* tetragonal LaCoIrGe2 [No. 119]: r2SCAN unit cell volume (10 atoms) 179.6 Å³
* Li2CdGeO4 [Pmn21]: r2SCAN unit cell volume 186.4 Å³, number of atoms in the cell 16, volume per atom 11.65 Å³
* rhombohedral Yb2BiTe [No. 166]: HSE06 unit cell volume (hexagonal axes) 398.9 Å³, number of formula units Z 3
* monoclinic NbMoS3 [No. 11]: PET-OMat-S (machine-learned potential) unit cell volume 175.4 Å³, number of atoms in the cell 10, volume per atom 17.54 Å³
* orthorhombic La3Ag2Ga3 [No. 63]: r2SCAN unit cell volume (32 atoms) 796.5 Å³
* HgZn3STe3 [P3m1]: revPBE0 unit cell volume 229.7 Å³, number of atoms in the cell 8
* monoclinic MgInAl10 [No. 12]: MACE-MPA-0 (machine-learned potential) unit cell volume 423.2 Å³, number of atoms in the cell 24
* orthorhombic SiGe [No. 51]: BLYP unit cell volume 92.84 Å³, number of formula units Z 2, volume per atom 23.21 Å³
* β-Sn [I41/amd]: GFN1-xTB (tight binding) unit cell volume (4 atoms) 88.94 Å³, volume per atom 22.24 Å³
* hexagonal SrC6F [No. 187]: r2SCAN unit cell volume 86.16 Å³, number of formula units Z 1
* orthorhombic ZrTi3O8 [No. 21]: r2SCAN unit cell volume (24 atoms) 292.4 Å³
* cubic RbKTiCl6 [No. 216]: PBEsol unit cell volume (Z = 4) 946.8 Å³
* rhombohedral GaAl2BP4 [No. 160]: PBEsol unit cell volume (hexagonal axes, Z = 3) 435.0 Å³
* tetragonal LiIn2PS2 [No. 119]: r2SCAN unit cell volume 284.6 Å³, number of formula units Z 2
* orthorhombic Hf2TaIrO8 [No. 35]: PBEsol unit cell volume 284.8 Å³, number of formula units Z 2
* rhombohedral Al4C3: r2SCAN unit cell volume (hexagonal axes) 240.4 Å³, number of formula units Z 3, volume per atom 11.45 Å³